Computed values

At the r2SCAN+D4 level, Ir3Se2Br5 (P-1, #2) shows a conventional cell volume (Z = 2) of 492.6 Å³ and a volume per atom of 24.63 Å³.

According to DFT-PBEsol, Ni2PbGa2 (P63/mmc, #194) has a conventional cell volume (10 atoms) of 163.2 Å³ and a volume per atom of 16.32 Å³.